First-principles data

| Formula | Space group | Case | Theory | Result | experimental value |
|---|---|---|---|---|---|
| Ag2HgI4 | I-4 | - | r2SCAN+rVV10 | decomposition energy ΔE_d (compound minus competing phases) 5 meV per atom | - |
| methyltris(dimethylamino)silane (200 °C) | - | - | B3LYP-D3(BJ) energies with OrbMol vibrations in transition-state theory | log10 of the oxide selectivity 11.1 | - |
| SmOBr (samarium oxybromide) | P4/nmm | temperature: 300 | r2SCAN+rVV10 | maximum over directions of the lattice thermal conductivity (LTC) at 300 K using r²SCAN with a dispersion correction 9.1 W/m·K; isotopically pure average lattice thermal conductivity at 300 K (r2SCAN, BTE) 6.63 W/m·K; Γ_4ph/Γ_total of heat-carrying phonons at 300 K (r2SCAN, BTE) 9 %; r2SCAN BTE mean free path Λ_50 at 50% thermal conductivity accumulation at 300 K 20.1 nm | - |
| LuHS | P63/mmc | - | r2SCAN+D4 | density 8.26 g/cm^3; decomposition energy ΔE_d (compound minus competing phases) 31 meV per atom | - |
| TaVC2 | R3m | - | DFT (PBE) | ab-plane ρ × λ 10.36 10⁻¹⁶ Ω m²; ρ_0λ along c 13.16 10⁻¹⁶ Ω m² | - |
| rhombohedral Sb | R-3m | -0.5% uniaxial strain along [1-100] | r2SCAN meta-GGA | computed bandgap 0.00 eV | unstrained Sb (amorphous): band gap = 0.1 eV |
| TiMn2Pd3Sb3 | Imm2 | - | r2SCAN+rVV10 | volume 19.7 Å^3/atom | - |
| antifluorite potassium selenide | - | - | HSE06@PBE | computed bandgap 3.02 eV | - |